DFT results

crystal & symmetry & system & theory & remark & result \\
\hline
monoclinic AgCd$_{3}$Pd(PO$_{4}$)$_{3}$ & C2/c, no. 15 & - & r2SCAN+rVV10 & - & volumetric mass density 5.52 g/cm^3; formation energy ΔE$_{cp}$ relative to the most competing phases 33 meV per atom; cohesive energy of the solid 4.66 eV atom⁻¹ \\
Ba2LaInTe5 & Cmc21 & (010) surface, ending in LaTe over Te, from the bulk band edges & r2SCAN+rVV10 & - & surface electron affinity 4.0 eV \\
K3PuV2O8 & P-3m1 & - & r2SCAN & - & magnetic moment 0.4 μ_B/atom \\
F-43m TiPtSn(100) on Fd-3m Si(100), fit 2 & - & - & r2SCAN+rVV10 with HSE06 band edges & - & VBM of TiPtSn relative to Si -0.0980 eV; CBM of TiPtSn relative to Si -0.00803 eV \\
orthorhombic BaGa$_{4}$O$_{7}$ & Pmn2$_{1}$, no. 31 & - & r2SCAN & - & elastic modulus c$_{44}$ 30.3 GPa; elastic modulus c$_{55}$ 33.5 GPa; elastic modulus c$_{66}$ 18.5 GPa \\
tetragonal LaRhSi & P4/nmm, no. 129 & - & r2SCAN & - & La 5d projected DOS at the Fermi level (states/eV per La atom) 0.079; La 4f projected DOS at the Fermi level (states/eV per La atom) 0.018; Rh 4d projected DOS at the Fermi level (states/eV per Rh atom) 0.15; Si 3p projected DOS at the Fermi level (states/eV per Si atom) 0.094 \\
tetragonal TiNb$_{4}$C$_{4}$ & I4/m, no. 87 & - & r2SCAN & the magnetic order is undecided & magnetic moment 0.0 μ_B/atom \\
SrThF6 & Fm-3m & - & DD-r2SCANH & - & theoretical band gap E$_{g}$ 12.8 eV \\
LaMg (111) deposited on gold (111), fit 2 & - & - & r2SCAN+rVV10 & - & work of separation 2.76 J m-2; shortest film–substrate distance 2.71 Å; V$_{CPD}$ -2.54 eV \\
trigonal Ba$_{3}$MgRuIrO$_{9}$ & P$\bar{3}$m1, no. 164 & - & r2SCAN & - & Ru spin moment magnitude (with SOC) 1.38 μB; Ir spin moment magnitude (with SOC) 0.61 μB \\
amorphous Zr57P18Pt13Ni12 & - & - & r2SCAN & a learned potential made the glass & gravimetric density 7.994 g/cm^3; mean coordination number ⟨r⟩ 11.62; average bond length d$_{avg}$ 2.974 Å; per-atom formation energy -0.839 eV atom⁻¹ \\
Ca3Er2UN6 & C2/m & - & r2SCAN & - & ⟨q$_{Bader}$⟩(Ca) 1.45 e; ⟨q$_{Bader}$⟩(Er) 1.93 e; ⟨q$_{Bader}$⟩(U) 2.45 e; ⟨q$_{Bader}$⟩(N) -1.78 e \\
cubic CrIr$_{3}$ & Pm$\bar{3}$m, no. 221 & - & HSE06 & doubtful & magnetic moment 0.4 μ_B/atom \\
VPd & Pmma & - & PBEsol & - & length of lattice vector a 4.322 Å; unit cell dimension b 2.652 Å; lattice parameter c 4.760 Å; volumetric mass density 9.577 g/cm^3; avg. NN distance r$_{NN}$ 2.643 Å \\
tetragonal CrH$_{2}$ (chromium(II) hydride) & I4/mmm, no. 139 & (100) face, terminated by half a plane of CrH$_{2}$ over CrH$_{2}$ & r2SCAN & - & work function φ 4.0 eV \\
orthorhombic B$_{3}$Sb$_{2}$P & Cmc2$_{1}$, no. 36 & - & optB88-vdW & - & atomic volume 16 Å^3/atom \\
rhombohedral tetraboron carbide & - & - & r2SCAN & - & isochoric specific heat capacity (298 K) 0.926 J/g·K \\
Ti$_{3}$WRu$_{2}$ & - & (110) thin film, t ≈ 9 Å, outermost Ru atoms replaced with Ir & HSE06 & - & theoretical band gap E$_{g}$ 0.0 eV \\
LiZnSbO4 & I-4 & - & r2SCAN & - & E$_{form}$ -1.6 eV atom⁻¹ \\
monoclinic CaP$_{5}$ & P2$_{1}$/m, no. 11 & - & r2SCAN & - & wavelength of the dip in R(λ) 560 nm; reflectance at the dip 30 % \\
W$_{3}$Zr–amorphous alumina interface & - & - & r2SCAN & a learned potential made the glass & work function Φ of the detached electrode 3.562 eV; ideal work of separation with unrelaxed surfaces 2.929 J m-2 \\
Mg8Ga15AlSi8As32 & I-4 & (103) surface & r2SCAN & - & E$_{surf}$ 0.8 J m-2 \\
tetragonal Nd$_{5}$Ga$_{3}$ & I4/mcm, no. 140 & (101) face, terminated by Nd over Nd and Ga & r2SCAN & - & work function φ 2.7 eV \\
monoclinic ThZr$_{2}$F$_{12}$ & C2/m, no. 12 & - & r2SCAN & - & low-frequency dielectric constant 11 \\